K2Hf3Se3S3 (space group Cm) was studied in r2SCAN+rVV10, where its cell volume V equals 546.7 Å³ and its number of atoms in the cell equals 22. Within rVV10, PdSnSe3 (space group P21/m) is found to have a cell volume V of 243.2 Å³, a number of formula units Z of 2 and a volume per atom of 24.32 Å³. Within hybrid DFT (HSE06), delafossite CuAlO2 (space group R-3m) is found to have a cell volume V (hexagonal axes) of 119.5 Å³, a number of atoms in the cell of 12 and a volume per atom of 9.960 Å³. RbSn2Br5 (space group I4/mcm) was studied in MS2, where its cell volume V equals 1053 Å³, its number of atoms in the cell equals 32 and its volume per atom equals 32.91 Å³. Mn4FeGe3 (space group P6322) was studied in DFT (r2SCAN), where its cell volume V equals 221.8 Å³, its number of atoms in the cell equals 16 and its volume per atom equals 13.86 Å³. Hf3Zr2TaN6 (space group P3m1) was studied in SOGGA11, where its cell volume V (Z = 1) equals 137.6 Å³ and its volume per atom equals 11.47 Å³. Within MACE-MPA-0 (machine-learned potential), Hf3Mo2Pd (space group Cmmm) is found to have a cell volume V (12 atoms) of 219.1 Å³. BeNF7 (space group Cmc21) was studied in optB86b-vdW, where its cell volume V (36 atoms) equals 445.3 Å³. GaAl4As5 (space group R3m) was studied in r2SCAN+rVV10, where its cell volume V (hexagonal axes) equals 680.4 Å³ and its number of atoms in the cell equals 30. Within DFT (PBE), CsHg4As3 (space group P4/mmm) is found to have a cell volume V (8 atoms) of 233.8 Å³. Within r2SCAN+rVV10, trirutile LiTaWO6 is found to have a cell volume V (Z = 2) of 200.7 Å³. Within DFT (r2SCAN), La3Ga4Si6 (space group P-3m1) is found to have a cell volume V of 282.5 Å³, a number of atoms in the cell of 13 and a volume per atom of 21.73 Å³. HfTi2Al (space group P4/mmm) was studied in DFT (r2SCAN), where its cell volume V equals 71.00 Å³ and its number of atoms in the cell equals 4. trigonal Se (space group P3221) was studied in PBEsol+D3(BJ) (remark: doubtful: it relaxed to a cell whose proportions differ from the given one's by over 8%), where its cell volume V equals 66.78 Å³ and its number of atoms in the cell equals 3. Within MACE-MPA-0 (machine-learned potential), CoPdGe2 (space group P21) is found to have a cell volume V of 113.5 Å³ and a number of formula units Z of 2. Within DFT (r2SCAN), Ca4SiO2 (space group Amm2) is found to have a cell volume V (28 atoms) of 537.0 Å³.